* C31H19N3 (Cc), at 3 GPa: rVV10 longest center-to-vertex distance in the H coordination polyhedron 1.091 Å, volumetric strain -13.15 %
* C14H6Mn2O6 (P-1), at 3 GPa: HSE06+D3 longest center-to-vertex distance in the H coordination polyhedron 1.075 Å, volumetric strain -15.10 %